{"compound": "tetragonal ZnPd4IrGe", "space_group": "P4/mmm, tetragonal", "method": "DFT-r2SCAN", "remark": "the magnetic order is undecided", "magnetic moment [μB/atom]": 0.19}